Crystal	Space group	Theory	Result
AlAu6Pd12	R-3	r²SCAN	per-atom electron population of the occupied Pd(4d) states 9.4; occupied Pd 4d band centre relative to EF -2.28 eV; per-atom electron population of the occupied Au(5d) states 9.7; occupied Au 5d band centre relative to EF -4.04 eV; per-atom electron population of the occupied Al(3p) states 1.9; occupied Al 3p band centre relative to EF -3.75 eV
AgAuO2	Pmna	r2SCAN shifted to the HSE06 gap	long-wavelength refractive index 2.69; ε∞ 7.25; RI at 589 nm 3.20; long-wavelength birefringence 0.303; optical anisotropy Δn (589 nm) 0.321; direct absorption onset at α = 1 μm⁻¹ 2.21 eV